| compound | space group | case | functional | remark | result |
|---|---|---|---|---|---|
| monoclinic F4 In2 Mg1 | No. 15 | - | DFT (r2SCAN) | - | energy above hull 63 meV/atom; cohesive energy 4.08 eV/atom; density 4.71 g/cm³ |
| Y4RuCu2Zn | R-3m | - | DFT (r2SCAN) | - | electrons per atom (filled shells, Y 4d) 2.3; band centre from the Fermi level (filled shells, Y 4d) -1.90 eV; electrons per atom (filled shells, Ru 4d) 7.6; band centre from the Fermi level (filled shells, Ru 4d) -1.71 eV; electrons per atom (filled shells, Cu 3d) 9.7; band centre from the Fermi level (filled shells, Cu 3d) -3.08 eV |
| defect chalcopyrite cadmium gallium telluride | No. 82 | holes | r2SCAN+SOC | - | Seebeck coefficient at 900 K (doping 1e+18 per cm³) 641 μV/K; Seebeck coefficient at 900 K (doping 1e+19 per cm³) 445 μV/K; Seebeck coefficient at 900 K (doping 1e+20 per cm³) 259 μV/K; Seebeck coefficient at 900 K (doping 1e+21 per cm³) 106 μV/K |
| orthorhombic F6 Tl1 V1 Zn1 | No. 74 | - | r2SCAN+U | - | field gradient Vzz (V) -8.61 ×10²¹ V/m²; field gradient's asymmetry (V) 0.37; quadrupole coupling size (V) 10.8 MHz; highest NQR line (V) 2.29 MHz |
| monoclinic C3H8NO6PZn | No. 14 | - | r2SCAN+rVV10 | - | field gradient Vzz (N) 2.04 ×10²¹ V/m²; field gradient's asymmetry (N) 0.37; quadrupole coupling size (N) 1.01 MHz; highest NQR line (N) 0.851 MHz; field gradient Vzz (Zn) -3.48 ×10²¹ V/m²; field gradient's asymmetry (Zn) 0.17 |
| orthorhombic Ir1 O1 Sc3 | No. 63 | - | DFT (r2SCAN) | - | absorption of a small sphere in water (400 to 700 nm) 19 μm²/μm³; absorption of a small sphere in water (700 to 1350 nm) 6.3 μm²/μm³ |
| Pt15AgZn4 | P4/mmm | - | DFT (r2SCAN) | - | formation energy -0.29 eV/atom |
| RbKAuAs | Ama2 | at 1.5 GPa | r2SCAN+D4 | - | volume 29.1 Å³/atom |
| monoclinic P2 Y1 | No. 14 | - | DFT (r2SCAN) | - | elastic constant (C44) 63.6 GPa; elastic constant (C55) 66.7 GPa; elastic constant (C66) 62.7 GPa; elastic constant (C15) -5.0 GPa; elastic constant (C25) -5.8 GPa; elastic constant (C35) 7.0 GPa |
| tetragonal Hf2 Ir1 Ru1 | No. 123 | Ir-193 Moessbauer spectrometry | DFT (r2SCAN) | - | isomer shift against Ir metal (Ir) 1.42 mm/s |
| Y3SnN2 | P63/mmc | - | DFT (r2SCAN) | - | interband ε2 (0.5 eV) 31; interband ε2 (0.75 eV) 27; interband ε2 (1 eV) 22; interband ε2 (1.25 eV) 22; interband ε2 (1.5 eV) 20; interband ε2 (2 eV) 12 |
| tetragonal iron(III) oxyfluoride (FeOF) | No. 84 | - | r2SCAN+U shifted to the HSE06 gap | - | refractive index at long wavelengths 1.99; electronic permittivity 3.95; refractive index at 589 nm 2.07; birefringence at long wavelengths 0.096; birefringence at 589 nm 0.107; Abbe number 16 |
| TiSnF6 | Fm-3m | - | DFT (r2SCAN) | - | formation energy -3.16 eV/atom |
| monoclinic P2 Sr1 | No. 14 | carbon substituting for phosphorus, Wyckoff 4e, x = 0.16, y = 0.69, z = 0.33 | hybrid DFT (HSE06) | - | transition level above valence band (+1/0) 0.14 eV; transition level below conduction band (+1/0) 1.31 eV; transition level above valence band (0/-1) 0.82 eV; transition level below conduction band (0/-1) 0.63 eV |
| Hg3BeTe4 | I-42m | - | HSE06+SOC | - | undoped conductivity over relaxation time (a, 300 K) 6.3e-06 ×10¹⁸ per Ω m s; undoped conductivity over relaxation time (a, 600 K) 0.0070 ×10¹⁸ per Ω m s; undoped conductivity over relaxation time (a, 900 K) 0.092 ×10¹⁸ per Ω m s; undoped conductivity over relaxation time (c, 300 K) 5.1e-06 ×10¹⁸ per Ω m s; undoped conductivity over relaxation time (c, 600 K) 0.0060 ×10¹⁸ per Ω m s; undoped conductivity over relaxation time (c, 900 K) 0.079 ×10¹⁸ per Ω m s |
| melt-quenched amorphous Ga40O60 | - | indium substituting for gallium, mean across sites | hybrid DFT (HSE06) | this method failed its lab check; a learned potential made the glass; only 3 of 6 sites gave a value | effective correlation energy U (charge -1) -1.46 eV |
| orthorhombic Cd1 Cu1 La2 | No. 38 | - | PET-OMat-S (machine-learned potential) | - | lowest optical phonon at the zone centre (negative if imaginary) 61.75 cm⁻¹ |
| monoclinic Cd2 Hg2 Se3 Te1 | No. 6 | (100) in-plane biaxial strain of +0.75% | Stillinger-Weber (force field) | - | lowest optical phonon at the zone centre (negative if imaginary) 51.18 cm⁻¹ |
| rhombohedral Ba1 Ca2 Mo2 O12 Sr3 | No. 160 | - | DFT (r2SCAN) | - | energy above hull 52 meV/atom; cohesive energy 5.73 eV/atom; density 5.03 g/cm³ |
| Cd2GeS4 | I-4 | on the lattice of Cd2GeSe4 | PET-MAD-S 1.6 (machine-learned potential) | without LO-TO splitting | highest zone-center phonon 343 cm-1 |
| tetragonal K2 O7 Ra1 U2 | No. 139 | - | r2SCAN+U | - | magnetic moment 0.00 μB/atom |
| monoclinic Hf1 N6 Sc2 Ti3 | No. 12 | - | DFT (r2SCAN) | - | plasma frequency 5.45 eV; rms Fermi velocity 5.79 ×10⁵ m/s; resistivity times mean free path 10.2 ×10⁻¹⁶ Ω m²; lowest plasma frequency 5.28 eV; highest plasma frequency 5.74 eV; resistivity times mean free path along best axis 9.24 ×10⁻¹⁶ Ω m² |
| rutile TiO2 | P42/mnm | Al on Ti's site next to Mg on Ti's site | hybrid DFT (HSE06) | sensitive to the host's soft mode | binding energy (positive if they attract) (Fermi level at mid-gap) 0.11 eV; binding energy (positive if they attract) (Fermi level at the host's own trapped electron's level) 0.11 eV; binding energy (positive if they attract) (between neutral defects) 0.71 eV |
| monoclinic Cs2 Se3 Si1 | No. 12 | - | r2SCAN+rVV10 | - | magnetic moment 0.00 μB/atom |
| KCuO | I4/mmm | +3% biaxial strain in the (001) plane, other dimensions held | hybrid DFT (HSE06) | - | calculated smallest direct gap 2.748 eV; energy relative to the unstrained cell 8.661 meV/atom; mean in-plane stress, positive in tension 2.106 GPa |
| triclinic antimony thiophosphate (SbPS4) | No. 2 | hydrogen in an interstitial position, under the most favorable growth conditions for the defect | r2SCAN+rVV10 with HSE06 band edges | - | formation energy with Fermi level in mid gap 1.18 eV |
| tetragonal Ge1 Te1 U1 | No. 139 | - | DFT (LDA) | doubtful: it includes the strain energy of another functional's geometry | formation energy -0.41 eV/atom |
| monoclinic Mo1 Nb2 S6 | No. 12 | - | r2SCAN+rVV10 | - | plasma frequency 1.55 eV; rms Fermi velocity 2.49 ×10⁵ m/s; resistivity times mean free path 55.8 ×10⁻¹⁶ Ω m²; lowest plasma frequency 0.90 eV; highest plasma frequency 2.25 eV; resistivity times mean free path along best axis 28.2 ×10⁻¹⁶ Ω m² |
| RbLu(SO4)2 | P2/c | - | DFT (r2SCAN) | - | strongest Raman line 1004 cm-1; strongest Raman line percent of area 26; strongest Raman line efficiency 54 ×10⁻⁹ per cm per sr; total Raman efficiency 200 ×10⁻⁹ per cm per sr; mean electronic permittivity 2.57 |
| CsCl-type HfRu | - | - | DFT (r2SCAN) | without LO-TO splitting | highest zone-center phonon 169 cm-1 |
| Ag4SiS4 | C2 | - | DFT (r2SCAN) | - | mean electronic permittivity 7.36 |
| rhombohedral Al1 B2 Ga1 O7 Sr1 | No. 146 | (0001) in-plane biaxial strain of -1.5% | DFT (r2SCAN) | without LO-TO splitting | highest zone-center phonon 1303 cm-1 |